Simulation summary

1. trigonal In₂GaN₃ (P3m1): PET-OMAD-S (machine-learned potential) conventional cell volume 84.84 Å³, number of formula units Z 1
2. monoclinic LuAlO₃ (C2/m): DFT-HSE06 cell volume 248.2 Å³, number of formula units Z 4
3. trigonal InAlN₂ (P3m1): DFT-PBEsol volume of the unit cell 154.9 Å³, number of formula units Z 3, volume per atom 12.91 Å³
4. monoclinic NiAu₂ZrO₄ (C2/c): r²SCAN+U unit cell volume 429.4 Å³, number of atoms in the cell 32, volume per atom 13.42 Å³
5. cubic CsTlCl₂ (Fm3̄m): r²SCAN+rVV10 unit cell volume (16 atoms) 491.2 Å³
6. rhombohedral Pb₂LuNbO₆ (R3): DFT-r2SCAN conventional cell volume (hexagonal axes, 30 atoms) 432.3 Å³
7. tetragonal SrHfO₃ (I4/mcm): PET-MAD-S 1.6+D3(BJ) (machine-learned potential) unit cell volume 270.8 Å³, number of formula units Z 4
8. chalcopyrite CdSnP2 (I-42d): DFT-r2SCAN cell volume 408.3 Å³, number of formula units Z 4, volume per atom 25.52 Å³
9. SbB5N6 (Amm2): GFN1-xTB (tight binding) unit cell volume 261.3 Å³, number of atoms in the cell 24
10. rhombohedral BaCu (R3̄m): SevenNet-l3i5 (machine-learned potential) cell volume (hexagonal axes, Z = 6) 437.0 Å³
11. NaBeAs (P63/mmc): DFT-PBEsol volume of the conventional unit cell 111.6 Å³, number of formula units Z 2, volume per atom 18.60 Å³
12. tetragonal Pt₃Ni₅ (P4/mmm): MACE-MPA-0 (machine-learned potential) cell volume V (Z = 1) 102.8 Å³